compound; system; method; uniaxial stress, positive in tension [GPa]
TiAl3-type Ga3Nb; [001] axis strained by +1.6%, remaining dimensions unchanged; r²SCAN; 4.163